Computed values

When La0.5Y0.5ScO3/Ba0.5Ca0.5TiO3 on La0.5Y0.5ScO3(001) is calculated with a dielectric-dependent hybrid + spin-orbit coupling (remark: this method failed a lab check: barrier for electrons), the electron barrier from La0.5Y0.5ScO3 into Ba0.5Ca0.5TiO3 is -2.752 eV. When the InxGa1−xP (x = 0.4375)–In0.3125Ga0.6875As0.625P0.375 heterointerface, (001) orientation, at the in-plane lattice constant of GaAs is calculated with HSE06 + spin-orbit coupling, the electron barrier from In0.4375Ga0.5625P into In0.3125Ga0.6875As0.625P0.375 is -0.269 eV, the hole barrier from In0.4375Ga0.5625P into In0.3125Ga0.6875As0.625P0.375 is -0.374 eV, the computed energy gap of In0.4375Ga0.5625P is 1.955 eV and the computed energy gap of In0.3125Ga0.6875As0.625P0.375 is 1.312 eV. We ran HSE06 + spin-orbit coupling on the Zn0.25Cd0.75S0.875Se0.125–ZnTe heterointerface, (001) orientation, at the in-plane lattice constant of InP and found that its electron barrier from Zn0.25Cd0.75S0.875Se0.125 into ZnTe is 1.347 eV, its hole barrier from Zn0.25Cd0.75S0.875Se0.125 into ZnTe is -1.390 eV, its computed energy gap of Zn0.25Cd0.75S0.875Se0.125 is 2.063 eV and its computed energy gap of ZnTe is 2.021 eV. When the InxAl1−xAs (x = 0.3125)–GaSb heterointerface, (001) orientation, at the in-plane lattice constant of In0.625Al0.375As is calculated with HSE06 + spin-orbit coupling, the electron barrier from In0.3125Al0.6875As into GaSb is 0.141 eV, the hole barrier from In0.3125Al0.6875As into GaSb is -1.07 eV, the computed energy gap of In0.3125Al0.6875As is 1.62 eV and the computed energy gap of GaSb is 0.688 eV. When the KTaO3–CaZrxHf1−xO3 (x = 0.25) heterointerface, (001) orientation, at the in-plane lattice constant of CaZr0.25Hf0.75O3 is calculated with a dielectric-dependent hybrid + spin-orbit coupling (remark: this method failed a lab check: barrier for electrons), the electron barrier from KTaO3 into CaZr0.25Hf0.75O3 is 2.472 eV. We ran HSE06 + spin-orbit coupling on the GaAs1−xSbx (x = 0.0625)–Ge1−xSnx (x = 0.125) heterointerface, (110) orientation, at the in-plane lattice constant of GaAs (remark: this method failed a lab check: barrier for electrons) and found that its electron barrier from GaAs0.9375Sb0.0625 into Ge0.875Sn0.125 is -0.148 eV. When InAs0.3125P0.6875/Zn0.8125Mg0.1875Se0.4375Te0.5625 on InP(110) is calculated with HSE06 + spin-orbit coupling (remark: this method failed a lab check: barrier for electrons), the electron barrier from InAs0.3125P0.6875 into Zn0.8125Mg0.1875Se0.4375Te0.5625 is 0.731 eV. We ran HSE06 + spin-orbit coupling on the Ge–Si0.15625Ge0.8125Sn0.03125 heterointerface, (110) orientation, at the in-plane lattice constant of Ge and found that its electron barrier from Ge into Si0.15625Ge0.8125Sn0.03125 is 0.003 eV, its hole barrier from Ge into Si0.15625Ge0.8125Sn0.03125 is 0.081 eV, its computed energy gap of Ge is 0.716 eV and its computed energy gap of Si0.15625Ge0.8125Sn0.03125 is 0.801 eV.